Calculated properties

HSE06 run on HgI2Cl (P1) finished: least vertical distance from the electrons' band to the next, near its edge, in HSE06, up to 5 eV = 0.59 eV, limited density-of-states mass of the electrons in HSE06 = 0.97 mₑ